When Ag₃CsTe₂ in P1̄, no. 2 (treated as non-magnetic) is calculated with r2SCAN+rVV10, the density is 6.70 g cm⁻³ and the atomization energy per atom is 3.03 eV/atom.